compound; symmetry; method; width of the photon-energy range with hyperbolic dispersion [eV]; average interband dielectric loss factor ε″ over the 800–2500 nm band
Rh4NbZr5; P4/mmm; r2SCAN meta-GGA; 0.00; 47
SrPd2Ag4; I4/mmm; r2SCAN meta-GGA; 0.00; 34
Ni9Ti2Sb; P4/mmm; r2SCAN meta-GGA; 0.00; 48
SrPdZn4; Pmma; r2SCAN meta-GGA; 0.00; 44
CuPd3Ca2Ge4; P-4m2; r2SCAN meta-GGA; 0.00; 35
LaMg4Cu; P-62m; r2SCAN meta-GGA; 0.00; 43
GaAgSc; P63/mmc; r2SCAN meta-GGA; 0.00; 15
Al2Ba3; Cmmm; r2SCAN meta-GGA; 0.00; 23
LaSrN4; C2; r2SCAN meta-GGA; 1.29; 11
Pd5AuAl6; Cmmm; r2SCAN meta-GGA; 0.00; 4.0
Ga3Ir2Ni; P4/mmm; r2SCAN meta-GGA; 0.00; 30
RhPt2S6; C2/m; r2SCAN+rVV10; 0.00; 10
Th5PSe4; I4/mmm; r2SCAN+rVV10; 0.00; 27
IrY5S4; I4/mmm; r2SCAN meta-GGA; 0.00; 23
FeMn; P-3m1; r2SCAN meta-GGA; 0.00; 47
C14 Laves phase BaNa2; P63/mmc; r2SCAN meta-GGA; 0.00; 29